We ran r²SCAN on the thulium tantalum boride TmTa2B6 (space group P6/mmm) and found that its coherence length without defects in r2SCAN is 1586 nm, its London penetration depth without defects in r2SCAN is 36 nm, its product of λ and the phonons' mean square energy in r2SCAN is 934 meV² and its logarithmic mean energy of the phonons that couple in r2SCAN is 28.8 meV.